Computed values

crystal  symmetry  functional  remark  magnetic moment [μB/formula unit]
VBAsO  P4/nmm  PBEsol  other calculations of this phase find no net moment  2.65
PtAlO2  R-3m  r2SCAN  -  0.00
Li2PtBi  F-43m  r2SCAN  -  0.00
Rh3Pd  P4/mmm  r2SCAN  -  0.00
LaMnSiN3  Cm  HSE06  -  0.00
PrTlTe2  R-3m  PBEsol+U  other calculations of this phase find no net moment  2.18
SrCu2Sn2  I4/mmm  r2SCAN  -  0.00
NiPtO3  R-3  r2SCAN  -  0.00
YOsGe  Pnma  r2SCAN  -  0.00
Ni2Ta9S6  P-62m  r2SCAN+rVV10  -  0.00
VCrIr6  P4/mmm  mTASK  another spin order may be lower  1.98
Co4N (tetracobalt nitride)  Pm-3m  PBEsol  -  6.17
CsGe3As3  Pnma  r2SCAN+rVV10  -  0.00
Tl4Al3Ge3O12Cl  P3  r2SCAN  -  0.00
Al3VN4  P6_3/mmc  r2SCAN  -  0.00
BaCoCr2O8  C2/m  r2SCAN+U  -  3.0
SrMo2O4(AsO4)2  P21/c  HSE06  -  0.00
Ti3Co5Al2  P4/mmm  PBEsol  another spin order may be lower  2.34
Y2Fe3Ge4  Cmce  r2SCAN  -  0.00
Mn2FeNbO6  R3  PW91  not the ground state  11.00
Cu8As15TeO48  C2  r2SCAN  the magnetic order is undecided  7.00
YPb2  Cmcm  r2SCAN  -  0.00
Li3P7  R3m  r2SCAN  -  0.00
K4ZnP2  R-3m  PBE  -  0.00